{"formula": "YPt2B2C", "sg": "I4/mmm", "xc": "r2SCAN", "main component Vzz of the EFG tensor at C [×10²¹ V/m²]": -2.90, "electric field gradient asymmetry η at the carbon nucleus": 0.00}
{"formula": "Na5MnO4", "sg": "Pmn21", "xc": "r²SCAN+U", "main component Vzz of the EFG tensor at Mn [×10²¹ V/m²]": 1.35, "electric field gradient asymmetry η at the manganese nucleus": 0.04, "magnitude of e²qQ/h at the Mn site [MHz]": 10.8, "highest nuclear quadrupole resonance frequency of manganese [MHz]": 3.24}
{"formula": "K2Y2NpSe6", "sg": "C2/m", "xc": "r²SCAN+rVV10", "main component Vzz of the EFG tensor at K [×10²¹ V/m²]": -1.27, "electric field gradient asymmetry η at the potassium nucleus": 0.06, "magnitude of e²qQ/h at the K site [MHz]": 1.85, "highest nuclear quadrupole resonance frequency of potassium [MHz]": 0.925, "main component Vzz of the EFG tensor at Y [×10²¹ V/m²]": 1.36, "electric field gradient asymmetry η at the yttrium nucleus": 0.26}
{"formula": "Ni12AlGe3", "sg": "P4/mmm", "xc": "r2SCAN", "main component Vzz of the EFG tensor at Al [×10²¹ V/m²]": -0.06, "electric field gradient asymmetry η at the aluminum nucleus": 0.00, "magnitude of e²qQ/h at the Al site [MHz]": 0.203, "highest nuclear quadrupole resonance frequency of aluminum [MHz]": 0.061}
{"formula": "YBi2O4F", "sg": "P4/mmm", "xc": "r2SCAN", "main component Vzz of the EFG tensor at Y [×10²¹ V/m²]": -3.59, "electric field gradient asymmetry η at the yttrium nucleus": 0.00, "main component Vzz of the EFG tensor at Bi [×10²¹ V/m²]": -32.5, "electric field gradient asymmetry η at the bismuth nucleus": 0.00, "magnitude of e²qQ/h at the Bi site [MHz]": 332, "highest nuclear quadrupole resonance frequency of bismuth [MHz]": 55.3}
{"formula": "La3OS2", "sg": "P-3m1", "xc": "r2SCAN", "main component Vzz of the EFG tensor at O [×10²¹ V/m²]": -0.65, "electric field gradient asymmetry η at the oxygen nucleus": 0.00, "magnitude of e²qQ/h at the O site [MHz]": 0.404, "highest nuclear quadrupole resonance frequency of oxygen [MHz]": 0.121, "main component Vzz of the EFG tensor at S [×10²¹ V/m²]": 0.86, "electric field gradient asymmetry η at the sulfur nucleus": 0.00}
{"formula": "KCeMgBr6", "sg": "P-31c", "xc": "r²SCAN+U", "main component Vzz of the EFG tensor at K [×10²¹ V/m²]": -0.29, "electric field gradient asymmetry η at the potassium nucleus": 0.00, "magnitude of e²qQ/h at the K site [MHz]": 0.424, "highest nuclear quadrupole resonance frequency of potassium [MHz]": 0.212, "main component Vzz of the EFG tensor at Mg [×10²¹ V/m²]": -0.113, "electric field gradient asymmetry η at the magnesium nucleus": 0.00}
{"formula": "PbMgIn2I6", "sg": "R3", "xc": "r²SCAN+rVV10", "main component Vzz of the EFG tensor at Pb [×10²¹ V/m²]": 2.36, "electric field gradient asymmetry η at the lead nucleus": 0.00, "main component Vzz of the EFG tensor at Mg [×10²¹ V/m²]": 0.082, "electric field gradient asymmetry η at the magnesium nucleus": 0.00, "magnitude of e²qQ/h at the Mg site [MHz]": 0.394, "highest nuclear quadrupole resonance frequency of magnesium [MHz]": 0.118}
{"formula": "CsRbCuAs", "sg": "Ama2", "xc": "r²SCAN+rVV10", "main component Vzz of the EFG tensor at Cs [×10²¹ V/m²]": -6.07, "electric field gradient asymmetry η at the cesium nucleus": 0.06, "magnitude of e²qQ/h at the Cs site [MHz]": 0.503, "highest nuclear quadrupole resonance frequency of cesium [MHz]": 0.108, "main component Vzz of the EFG tensor at Rb [×10²¹ V/m²]": -3.17, "electric field gradient asymmetry η at the rubidium nucleus": 0.20}
{"formula": "Mg2PdZnGa", "sg": "P21/m", "xc": "r2SCAN", "main component Vzz of the EFG tensor at Pd [×10²¹ V/m²]": 2.80, "electric field gradient asymmetry η at the palladium nucleus": 0.01, "magnitude of e²qQ/h at the Pd site [MHz]": 44.7, "highest nuclear quadrupole resonance frequency of palladium [MHz]": 13.4, "main component Vzz of the EFG tensor at Zn [×10²¹ V/m²]": 4.21, "electric field gradient asymmetry η at the zinc nucleus": 0.25}
{"formula": "Hg2CdTe2Se", "sg": "Cmc21", "xc": "r²SCAN+rVV10", "main component Vzz of the EFG tensor at Cd [×10²¹ V/m²]": -2.61, "electric field gradient asymmetry η at the cadmium nucleus": 0.86, "main component Vzz of the EFG tensor at Te [×10²¹ V/m²]": -8.31, "electric field gradient asymmetry η at the tellurium nucleus": 0.16, "main component Vzz of the EFG tensor at Se [×10²¹ V/m²]": 4.10, "electric field gradient asymmetry η at the selenium nucleus": 0.92}
{"formula": "zinc tetracyanoplatinate", "sg": "P42/mcm", "xc": "r2SCAN", "main component Vzz of the EFG tensor at N [×10²¹ V/m²]": -4.43, "electric field gradient asymmetry η at the nitrogen nucleus": 0.13, "magnitude of e²qQ/h at the N site [MHz]": 2.19, "highest nuclear quadrupole resonance frequency of nitrogen [MHz]": 1.71}
{"formula": "BaZnAl2", "sg": "R-3m", "xc": "r2SCAN", "main component Vzz of the EFG tensor at Ba [×10²¹ V/m²]": -2.20, "electric field gradient asymmetry η at the barium nucleus": 0.00, "magnitude of e²qQ/h at the Ba site [MHz]": 12.6, "highest nuclear quadrupole resonance frequency of barium [MHz]": 6.28, "main component Vzz of the EFG tensor at Zn [×10²¹ V/m²]": 3.96, "electric field gradient asymmetry η at the zinc nucleus": 0.00}
{"formula": "Ho2ReC2", "sg": "Pnma", "xc": "r2SCAN", "main component Vzz of the EFG tensor at Re [×10²¹ V/m²]": -45.9, "electric field gradient asymmetry η at the rhenium nucleus": 0.69, "magnitude of e²qQ/h at the Re site [MHz]": 2154, "highest nuclear quadrupole resonance frequency of rhenium [MHz]": 600}
{"formula": "TiNbWZn", "sg": "P4mm", "xc": "r2SCAN", "main component Vzz of the EFG tensor at Ti [×10²¹ V/m²]": 0.69, "electric field gradient asymmetry η at the titanium nucleus": 0.00, "magnitude of e²qQ/h at the Ti site [MHz]": 4.15, "highest nuclear quadrupole resonance frequency of titanium [MHz]": 0.889, "main component Vzz of the EFG tensor at Nb [×10²¹ V/m²]": 4.24, "electric field gradient asymmetry η at the niobium nucleus": 0.00}
{"formula": "CaLa2YTe4", "sg": "P2/m", "xc": "r²SCAN+rVV10", "main component Vzz of the EFG tensor at Ca [×10²¹ V/m²]": 0.04, "main component Vzz of the EFG tensor at Y [×10²¹ V/m²]": -0.53, "electric field gradient asymmetry η at the yttrium nucleus": 0.04}
{"formula": "TiCrGaC", "sg": "P63mc", "xc": "r2SCAN", "main component Vzz of the EFG tensor at C [×10²¹ V/m²]": 0.23, "electric field gradient asymmetry η at the carbon nucleus": 0.78}
{"formula": "KAgSbSe3", "sg": "P21/m", "xc": "r²SCAN+rVV10", "main component Vzz of the EFG tensor at Sb [×10²¹ V/m²]": -2.79, "electric field gradient asymmetry η at the antimony nucleus": 0.10, "magnitude of e²qQ/h at the Sb site [MHz]": 36.6, "highest nuclear quadrupole resonance frequency of antimony [MHz]": 11.0}
{"formula": "Fr3Co2F7", "sg": "I4/mmm", "xc": "r²SCAN+U", "main component Vzz of the EFG tensor at Co [×10²¹ V/m²]": 8.50, "electric field gradient asymmetry η at the cobalt nucleus": 0.23, "magnitude of e²qQ/h at the Co site [MHz]": 86.3, "highest nuclear quadrupole resonance frequency of cobalt [MHz]": 18.4}
{"formula": "VCo2Ni", "sg": "R-3m", "xc": "r2SCAN", "main component Vzz of the EFG tensor at Co [×10²¹ V/m²]": 1.61, "electric field gradient asymmetry η at the cobalt nucleus": 0.96, "magnitude of e²qQ/h at the Co site [MHz]": 16.3, "highest nuclear quadrupole resonance frequency of cobalt [MHz]": 3.15, "main component Vzz of the EFG tensor at Ni [×10²¹ V/m²]": -1.88, "electric field gradient asymmetry η at the nickel nucleus": 0.12}
{"formula": "AgMgUS4", "sg": "Imma", "xc": "r2SCAN", "main component Vzz of the EFG tensor at Ag [×10²¹ V/m²]": -6.02, "electric field gradient asymmetry η at the silver nucleus": 0.02, "main component Vzz of the EFG tensor at Mg [×10²¹ V/m²]": 0.50, "electric field gradient asymmetry η at the magnesium nucleus": 0.22, "magnitude of e²qQ/h at the Mg site [MHz]": 2.39, "highest nuclear quadrupole resonance frequency of magnesium [MHz]": 0.709}
{"formula": "Ta2V3Ir", "sg": "P63/mmc", "xc": "r2SCAN", "main component Vzz of the EFG tensor at V [×10²¹ V/m²]": -2.61, "electric field gradient asymmetry η at the vanadium nucleus": 0.85}
{"formula": "RaLaNiRuO6", "sg": "I-4", "xc": "r²SCAN+U", "main component Vzz of the EFG tensor at Ra [×10²¹ V/m²]": -12.5, "electric field gradient asymmetry η at the radium nucleus": 0.10, "main component Vzz of the EFG tensor at La [×10²¹ V/m²]": -11.8, "electric field gradient asymmetry η at the lanthanum nucleus": 0.11, "magnitude of e²qQ/h at the La site [MHz]": 58.5, "highest nuclear quadrupole resonance frequency of lanthanum [MHz]": 12.5}
{"formula": "SrCaSn2S4", "sg": "P2/m", "xc": "r²SCAN+rVV10", "main component Vzz of the EFG tensor at Sr [×10²¹ V/m²]": -0.72, "electric field gradient asymmetry η at the strontium nucleus": 0.32, "magnitude of e²qQ/h at the Sr site [MHz]": 5.29, "highest nuclear quadrupole resonance frequency of strontium [MHz]": 0.875, "main component Vzz of the EFG tensor at Ca [×10²¹ V/m²]": 0.25, "electric field gradient asymmetry η at the calcium nucleus": 0.57}
{"formula": "GdTeCl", "sg": "P4/nmm", "xc": "r²SCAN+rVV10", "main component Vzz of the EFG tensor at Cl [×10²¹ V/m²]": 5.22, "electric field gradient asymmetry η at the chlorine nucleus": 0.00, "magnitude of e²qQ/h at the Cl site [MHz]": 10.3, "highest nuclear quadrupole resonance frequency of chlorine [MHz]": 5.16}
{"formula": "LaPdAu", "sg": "Cmcm", "xc": "r2SCAN", "main component Vzz of the EFG tensor at Pd [×10²¹ V/m²]": -13.8, "electric field gradient asymmetry η at the palladium nucleus": 0.94}
{"formula": "ThCo5", "sg": "P6/mmm", "xc": "r2SCAN", "main component Vzz of the EFG tensor at Th [×10²¹ V/m²]": 15.2, "electric field gradient asymmetry η at the thorium nucleus": 0.00, "magnitude of e²qQ/h at the Th site [MHz]": 1146, "highest nuclear quadrupole resonance frequency of thorium [MHz]": 344}
{"formula": "ZrFeNiSi2", "sg": "I-4m2", "xc": "r2SCAN", "main component Vzz of the EFG tensor at Ni [×10²¹ V/m²]": 0.75, "electric field gradient asymmetry η at the nickel nucleus": 0.11, "magnitude of e²qQ/h at the Ni site [MHz]": 2.92, "highest nuclear quadrupole resonance frequency of nickel [MHz]": 1.46, "main component Vzz of the EFG tensor at Si [×10²¹ V/m²]": -1.39, "electric field gradient asymmetry η at the silicon nucleus": 0.79}
{"formula": "C8H8N8S2Zn", "sg": "P-1", "xc": "r²SCAN+rVV10", "main component Vzz of the EFG tensor at Zn [×10²¹ V/m²]": -2.53, "electric field gradient asymmetry η at the zinc nucleus": 0.59, "magnitude of e²qQ/h at the Zn site [MHz]": 7.46, "highest nuclear quadrupole resonance frequency of zinc [MHz]": 2.11}
{"formula": "K2CoSi3O8", "sg": "P1", "xc": "r²SCAN+U", "main component Vzz of the EFG tensor at Co [×10²¹ V/m²]": -4.66, "electric field gradient asymmetry η at the cobalt nucleus": 0.98, "magnitude of e²qQ/h at the Co site [MHz]": 47.3, "highest nuclear quadrupole resonance frequency of cobalt [MHz]": 9.09}
{"formula": "anhydrous copper nitroprusside (CuFe(NO)(CN)5)", "xc": "r2SCAN", "main component Vzz of the EFG tensor at Cu [×10²¹ V/m²]": -17.4, "electric field gradient asymmetry η at the copper nucleus": 0.00, "magnitude of e²qQ/h at the Cu site [MHz]": 92.5, "highest nuclear quadrupole resonance frequency of copper [MHz]": 46.2, "main component Vzz of the EFG tensor at Fe [×10²¹ V/m²]": 8.80, "electric field gradient asymmetry η at the iron nucleus": 0.00}
{"formula": "BaLu2Se4", "sg": "Pnma", "xc": "r²SCAN+rVV10", "main component Vzz of the EFG tensor at Ba [×10²¹ V/m²]": 3.79, "electric field gradient asymmetry η at the barium nucleus": 0.46, "magnitude of e²qQ/h at the Ba site [MHz]": 21.6, "highest nuclear quadrupole resonance frequency of barium [MHz]": 11.2}